Simulation summary

monoclinic C9H4FeN2O4 (P21/c)
functional: HSE06
calculated min. direct gap: 3.20 eV

orthorhombic GaAlO3 (Pna21), electrons in the conduction band
functional: r2SCAN with spin–orbit coupling
600 K Seebeck coefficient when doped to 1e+18 carriers per cubic centimeter: -449 uV/K
600 K Seebeck coefficient when doped to 1e+19 carriers per cubic centimeter: -255 uV/K
600 K Seebeck coefficient when doped to 1e+20 carriers per cubic centimeter: -94 uV/K

LiYb2F7 (Cmm2)
functional: r2SCAN
conduction-band effective mass along c: 12 m0

monoclinic ZrO2 (P21/c), Ta on Zr's site next to a vacancy of Zr
functional: HSE06
remark: v_Zr can rearrange into a lower defect
pairing energy (Fermi level in the middle of the gap, energy cost of separating the pair): 1.04 eV
pairing energy (Fermi level at the conduction band minimum, energy cost of separating the pair): 0.40 eV

monoclinic Hf2V4Ga3N3 (C2/c)
functional: r2SCAN
Drude plasma frequency: 1.70 eV
square root of the mean-square Fermi velocity: 1.84 ×10⁵ m/s
ρ0 × λ: 35.9 ×10⁻¹⁶ Ω m²
lowest free-carrier plasma energy: 1.02 eV
maximum plasma frequency: 2.03 eV
product of bulk resistivity and mean free path (ρ0λ) along the optimal axis: 25.9 ×10⁻¹⁶ Ω m²

orthorhombic ZrTi3Ru4 (Pmmm)
functional: r2SCAN
C44: 149 GPa
C55: 84.9 GPa
C66: 85.9 GPa

trigonal AgInP2Se6 (P-31c)
functional: HSE06 with spin–orbit coupling
Sa (undoped, 900 K): -618 uV/K
undoped c-axis Seebeck coefficient at 900 K: -723 uV/K

triclinic calcium pyroniobate (P-1), absolute temperature 300 K
functional: r2SCAN
κph ∥ a: 2.6 W m-1 K-1
lattice contribution to the b-axis thermal conductivity: 2.4 W m-1 K-1
lattice thermal conductivity κl in the c direction: 2.6 W m-1 K-1